Simulation summary

Within MACE-MPA-0 (machine-learned potential), WIr2Al in Fm-3m, No. 225 is found to have a volume of the unit cell (16 atoms) of 237.2 Å³.

Ir3O5 in Pmmm was studied in r2SCAN, where its unit cell volume equals 109.3 Å³ and its number of atoms in the cell equals 8.

A15 Mo3Ge in Pm-3n, No. 223 was studied in PET-OMat-S (machine-learned potential), where its volume of the conventional unit cell equals 121.7 Å³, its number of atoms in the cell equals 8 and its volume per atom equals 15.21 Å³.

Ho2Au3Al4Si2 in Cmmm, No. 65 was studied in r2SCAN, where its unit cell volume (22 atoms) equals 413.8 Å³ and its volume per atom equals 18.81 Å³.

Within PBE+D3(BJ), HfSe2 in P21/c is found to have a cell volume V (Z = 4) of 268.0 Å³.

Within SevenNet-l3i5 (machine-learned potential), In5PAs4 in I-4m2, No. 119 is found to have a conventional cell volume of 580.5 Å³ and a number of formula units Z of 2.

Mn2SnSe2S2 in Cmmm, No. 65 was studied in r2SCAN, where its cell volume V (14 atoms) equals 299.3 Å³.

Within PET-OMAD-S (machine-learned potential), Pb2HfTaO6 in P4/mmm is found to have a unit cell volume of 135.2 Å³ and a number of formula units Z of 1.